Mn8Ge [Fmmm]
functional: r2SCAN, with independent particles
extinction coefficient κ of the film at a wavelength of 365 nm: 1.79
365 nm refractive index (RI) of the film: 3.19

Sr3CaSn4O12 [Pm], electrons
functional: HSE06 + spin-orbit coupling
(PF/τ)_max (300 K): 2.5 ×10¹⁰ W/(m K² s)
(PF/τ)_max (600 K): 6.9 ×10¹⁰ W/(m K² s)
(PF/τ)_max (900 K): 13 ×10¹⁰ W/(m K² s)

hexagonal lanthanum(III) oxide, titanium at the lanthanum position
functional: DD-RSH-CAM
trap level E<sub>t</sub> − E<sub>v</sub> (+1/0): 4.21 eV
trap depth E<sub>c</sub> − E<sub>t</sub> (+1/0): 2.08 eV
trap level E<sub>t</sub> − E<sub>v</sub> (-2/-3): 6.18 eV
trap depth E<sub>c</sub> − E<sub>t</sub> (-2/-3): 0.11 eV

intermetallic Ca<sub>2</sub>MgIn<sub>5</sub> [I4/mmm, #139]
functional: DFT-r2SCAN
spectral reflectance R(λ) at 450 nm: 79 %
spectral reflectance R(λ) at 550 nm: 82 %
spectral reflectance R(λ) at 633 nm: 82 %
spectral reflectance R(λ) at 650 nm: 82 %

Ca<sub>2</sub>RuIrGaSi [Pmm2, #25], sheared by +2.25% between the [010] and [100] axes
functional: DFT-PBEsol
lowest zone-center optical phonon frequency (negative if imaginary): 126.0 cm⁻¹

magnesium indium phosphide (MgIn<sub>2</sub>P<sub>2</sub>) [P6<sub>3</sub>/mmc, #194]
functional: DFT-r2SCAN
Mg root mean square displacement (1D RMSD) at 298 K: 0.125 Å
In root mean square displacement (1D RMSD) at 298 K: 0.106 Å
P root mean square displacement (1D RMSD) at 298 K: 0.104 Å

potassium iridium silicide (KIr<sub>4</sub>Si<sub>3</sub>) [P4/mmm, #123]
functional: DFT-r2SCAN
theoretical density: 10.31 g cm⁻³
decomposition energy ΔE<sub>d</sub> (compound minus competing phases): 95 meV/atom
cohesive energy E<sub>c</sub>: 5.93 eV atom⁻¹
DOS at E<sub>F</sub>: 0.24 per eV per atom

ScCoZn [Imma]
functional: PBEsol+DMFT
largest long-lived d-shell local moment in the paramagnetic state: 0.186 Bohr magnetons
largest unscreened (instantaneous) d-shell local moment: 1.419 Bohr magnetons
quasiparticle mass renormalization: 1.265

ZnGaAlTe4 [I-4]
functional: r2SCAN+rVV10 shifted to the HSE06 gap
long-wavelength limit of the optical refractive index n<sub>∞</sub>: 2.83
high-frequency dielectric constant: 8.00
refractive index at 589 nm: 3.17
birefringence Δn at long wavelengths: 0.008
birefringence at a wavelength of 589 nm: 0.015
direct absorption edge (α = 1 μm⁻¹): 2.61 eV

MgCl<sub>2</sub>(0001)/ZnGeN<sub>2</sub>(100) stack
functional: r2SCAN+rVV10
work of separation per unit area: 0.294 J/m²
shortest interfacial contact distance: 3.25 Å
interface dipole potential step ΔV: -0.236 eV

rubidium neptunium plutonium sulfide (Rb<sub>4</sub>Np<sub>3</sub>PuS<sub>8</sub>) [R-3m, #166]
functional: r2SCAN+rVV10
m<sub>e</sub>* in the ab plane: 6.0 m_e

cerium bromide (CeBr<sub>8</sub>) [C2/c, #15]
functional: r2SCAN+rVV10
VB1–VB2 splitting: 0.13 eV

intermetallic Sr<sub>2</sub>ZnIn<sub>7</sub> [P-4m2, #115]
functional: DFT-r2SCAN
ω<sub>p</sub>: 4.42 eV
v<sub>F</sub>,rms: 9.09 ×10⁵ m/s
ρ·λ: 24.4 ×10⁻¹⁶ Ω m²
minimum plasma energy ħω_p: 2.46 eV
largest intraband plasma frequency: 5.13 eV
resistivity–mean free path product along the best axis: 18.8 ×10⁻¹⁶ Ω m²

cesium copper bromide (Cs<sub>3</sub>Cu<sub>2</sub>Br<sub>5</sub>) [Pnma, #62]
functional: r2SCAN+rVV10
number of electrons in occupied 5p states per Cs atom: 6.0
cesium 5p band centre (filled states only, valence band top at zero): -8.28 eV
number of electrons in occupied 3d states per Cu atom: 9.9
copper 3d band centre (filled states only, valence band top at zero): -0.95 eV
number of electrons in occupied 4p states per Br atom: 5.7
bromine 4p band centre (filled states only, valence band top at zero): -3.01 eV

Sr<sub>2</sub>CdAsSb [Cmc2<sub>1</sub>, #36]
functional: DFT (LDA)
computed energy band gap: 0.37 eV

gadolinium vanadium oxide (Gd<sub>3</sub>VO<sub>7</sub>) [C222<sub>1</sub>, #20]
functional: DFT-r2SCAN
largest magnetic moment from the spin density integrated over an atomic sphere: 6.86 Bohr magnetons
mean spin-splitting energy over the uppermost 1 eV of the occupied bands: 0.014 eV
average spin splitting in the lowest 1 eV of unoccupied states: 0.003 eV
min E(other magnetic orders) − min E(altermagnetic orders): 0.0 meV per magnetic atom

intermetallic CrNi<sub>6</sub>Pd [P4/mmm, #123]
functional: DFT-r2SCAN
Pd local moment: 0.24 Bohr magnetons

bismuth indium sulfide (Bi<sub>2</sub>In<sub>3</sub>S<sub>7</sub>) [Cmc2<sub>1</sub>, #36]
functional: r2SCAN+rVV10
remark: metallic, and in good metals electrons carry most of the heat
B/G: 3.76
longitudinal wave velocity: 3.83 km/s
transverse elastic wave velocity v<sub>t</sub>: 1.70 km/s
average speed of sound: 1.91 km/s
Debye temperature: 196 K
minimal lattice thermal conductivity (k<sub>min</sub>): 0.48 W/mK

RbNa2Ag3As2 [R-3m]
functional: r2SCAN+rVV10
principal EFG component V<sub>zz</sub> at the Rb site: -0.29 ×10²¹ V/m²
η of the EFG at Rb: 0.00
Rb quadrupolar coupling magnitude: 0.922 MHz
frequency of the uppermost Rb NQR line: 0.461 MHz
principal EFG component V<sub>zz</sub> at the Na site: 0.194 ×10²¹ V/m²
η of the EFG at Na: 0.00

InGaN<sub>2</sub>(100) [wurtzite (11-20)]/MgB<sub>7</sub>(001) stack
functional: r2SCAN+rVV10
work of separation per unit area: 3.69 J/m²
shortest interfacial contact distance: 1.47 Å
interface dipole potential step ΔV: 0.23 eV

iron rhodium iridium boride (FeRhIr<sub>3</sub>B<sub>3</sub>) [Pmmm, #47]
functional: DFT-r2SCAN
D(E<sub>F</sub>) with spin-orbit interaction: 0.35 per eV per atom
E<sub>coh</sub> (SOC): 6.21 eV atom⁻¹

BaGeAs<sub>2</sub>O<sub>8</sub> [C2/m, #12], (001) in-plane biaxial strain of +0.5%
functional: DFT-r2SCAN
atomic volume: 14.1 Å³/atom

La4NiBi2 [I4/mmm]
functional: r2SCAN+rVV10
remark: metallic, and in good metals electrons carry most of the heat
B/G: 2.13
longitudinal wave velocity: 3.27 km/s
transverse elastic wave velocity v<sub>t</sub>: 1.76 km/s
average speed of sound: 1.96 km/s
Debye temperature: 183 K
minimal lattice thermal conductivity (k<sub>min</sub>): 0.37 W/mK

barium aluminum gallium oxide (BaAl<sub>2</sub>Ga<sub>2</sub>O<sub>7</sub>) [P6<sub>3</sub>/m, #176], pressure: 6 GPa
functional: RS-DDH
computed energy band gap: 7.32 eV

magnesium zirconium nitride (MgZr<sub>3</sub>N) [Pm-3m, #221], (100) face
functional: r2SCAN+rVV10
surface energy: 1.82 J/m²

rhombohedral MoS<sub>2</sub>(0001)/FeSe<sub>2</sub>(001) stack
functional: r2SCAN+rVV10
work of separation per unit area: 0.33 J/m²
shortest interfacial contact distance: 3.16 Å
interface dipole potential step ΔV: 0.15 eV

diplatinum silicide [I4/mmm, #139], uniaxial [110] strain of -1%
functional: rSCAN
computed energy band gap: 0.00 eV

AsTe [Fm-3m, #225]
functional: GW (G0W0 from PBEsol)
computed energy band gap: 0.00 eV

intermetallic LaHfSn [P4/nmm, #129]
functional: DFT-r2SCAN
⟨q<sub>Bader</sub>⟩(La): 1.26 e
⟨q<sub>Bader</sub>⟩(Hf): 0.64 e
⟨q<sub>Bader</sub>⟩(Sn): -1.89 e

calcium nickel oxide (Ca<sub>3</sub>Ni<sub>2</sub>O<sub>7</sub>) [Cmc2<sub>1</sub>, #36]
functional: r2SCAN+U
spin polarisation at the Fermi level: 100 %

intermetallic Ti<sub>2</sub>FeCu [Fm-3m, #225]
functional: DFT-r2SCAN
magnetic moment per atom: 0.10 μB/atom

potassium praseodymium actinium sulfide (K<sub>3</sub>Pr<sub>2</sub>AcS<sub>6</sub>) [C2/m, #12]
functional: r2SCAN+rVV10
remark: 4f levels left out
energy above the convex hull: 4 meV/atom
theoretical density: 3.93 g cm⁻³
E<sub>form</sub> (SOC): -2.142 eV atom⁻¹